Calculated properties

Formula  Symmetry  Functional  Result
monoclinic Sn₃O₂F₂  P2₁/m  r2SCAN+rVV10  volume of the conventional unit cell (Z = 2) 240.2 Å³
monoclinic Pt₇NiGe₄Si₄  Pm  PBE  volume of the conventional unit cell 252.4 Å³; number of atoms in the cell 16
monoclinic LiWO₃F  C2/m  r2SCAN+rVV10  volume of the conventional unit cell 299.8 Å³; number of formula units Z 4
Zr2ReRh  Fm-3m  r2SCAN+rVV10  volume of the conventional unit cell 280.6 Å³; number of atoms in the cell 16
tetragonal Sc₅PtIn₄  P4/mmm  PBEsol  volume of the conventional unit cell 208.2 Å³; number of atoms in the cell 10
orthorhombic thorium oxide difluoride (ThOF₂)  Pnma  r2SCAN  volume of the conventional unit cell 223.8 Å³; number of atoms in the cell 16
scheelite-type sodium cerium double molybdate  I4̄  r2SCAN+U  volume of the conventional unit cell (Z = 2) 326.4 Å³
tetragonal Nb₂CN  P4/mmm  PET-OMAD-S (machine-learned potential)  volume of the conventional unit cell (4 atoms) 42.99 Å³